Compound & Symmetry & Method & Largest linear electro-optic coefficient at constant strain [pm/V] & Maximum clamped n³r/ε (ε along the applied field) [pm/V] & Clamped n³r along the optimal direction [pm/V] \\
\hline
rubidium beryllium phosphate (RbBePO4) & Pna21 & at 0 K, r²SCAN & 0.66 & 0.39 & 2.52 \\